{"formula": "NiCs3Cl5", "sg": "C2/m, no. 12", "xc": "r²SCAN+U+rVV10", "remark": "has imaginary modes", "wavenumber of the most imaginary phonon mode [cm-1]": -33, "maximum phonon frequency [cm-1]": 328, "maximum ω_LO(Γ) [cm-1]": 328}